DFT results

Task: estimate the r2SCAN+rVV10 result for CsHg2Br4 (P1).
Answer: volume 36.7 Å³/atom